First-principles data

Compound  Symmetry  Method  Remark  Result
monoclinic Al2S5Zn2  P21, no. 4  r2SCAN meta-GGA  signs depend on the cell's orientation  piezoelectric modulus e14 0.00 C m⁻²; piezoelectric modulus e16 0.12 C m⁻²; piezoelectric modulus e21 0.11 C m⁻²; piezoelectric modulus e22 -0.25 C m⁻²; piezoelectric modulus e23 0.12 C m⁻²; piezoelectric modulus e25 0.00 C m⁻²
triclinic Bi4MgO8  P1, no. 1  r2SCAN meta-GGA  signs depend on the cell's orientation  piezoelectric modulus e11 -1.16 C m⁻²; piezoelectric modulus e12 -0.22 C m⁻²; piezoelectric modulus e13 -0.35 C m⁻²; piezoelectric modulus e14 -0.62 C m⁻²; piezoelectric modulus e15 0.51 C m⁻²; piezoelectric modulus e16 -0.06 C m⁻²